Computed values

When Si3N4 (amorphous) is measured, the band gap is 5.0 eV (298 K). When Si3N4 (c (cubic), Fd-3m) is measured, the band gap is 4.8 eV. HSE06 gives beta-Si3N4 (P63/m) a calculated E<sub>g</sub>^dir of 6.00 eV and a calculated band gap including spin-orbit coupling of 5.77 eV.